Simulation summary

At the DFT (r2SCAN) level, rock-salt GaN [Fm-3m] shows a unit cell volume of 74.96 Å³ and a number of formula units Z of 4.
According to DFT (PBEsol), IrMnCoSi [F-43m, #216] has a unit cell volume of 194.3 Å³ and a number of atoms in the cell of 16.
At the PET-OMat-S (machine-learned potential) level, CuCd2GaTe4 [I-42m] shows a unit cell volume of 513.1 Å³ and a number of atoms in the cell of 16.
According to DFT (PBEsol), Sn3Si5 [Pmm2, #25] has a unit cell volume of 199.2 Å³ and a number of formula units Z of 1.
According to HSE03, HfTiZr2O2 [P1, #1] has a unit cell volume (12 atoms) of 177.7 Å³.
At the DFT (r2SCAN) level, Mn2GaGe [I4mm, #107] shows a unit cell volume (8 atoms) of 126.6 Å³.
According to hybrid DFT (HSE06), Bi2MoO6 [Aea2, #41] has a unit cell volume of 515.9 Å³ and a number of formula units Z of 4.
At the DFT (PBEsol) level, lanthanum yttrium oxide [P2/c, #13] shows a unit cell volume (Z = 4) of 291.5 Å³.
At the HSE06+D3 level, C2H6N10S2 [P-1, #2] shows a unit cell volume (Z = 1) of 213.8 Å³ and a volume per atom of 10.69 Å³.
At the PET-MAD-S 1.6 (machine-learned potential) level, Sc4Ag2HgAl [C2/m, #12] shows a unit cell volume (16 atoms) of 325.1 Å³.
At the PET-OMat-S (machine-learned potential) level, RuCoNiSi6 [Imm2] shows a unit cell volume of 248.9 Å³ and a number of atoms in the cell of 18.
According to DFT (LDA), Al4TeSSe2 [P3m1, #156] has a unit cell volume of 197.2 Å³ and a number of formula units Z of 1.